Calculated properties

We ran r2SCAN+rVV10 on Ba(IO₃)₂·H₂O (P1̄, no. 2) and found that its change of the mean refractive index with pressure is 21.91 10⁻³ per GPa, its largest stress-optic coefficient is 31.9 per TPa, its largest acousto-optic figure of merit for longitudinal sound is 29.28 10⁻¹⁵ s³/kg and its largest Brillouin figure n⁷p²/ρv is 400.1 10⁻⁹ m² s/kg.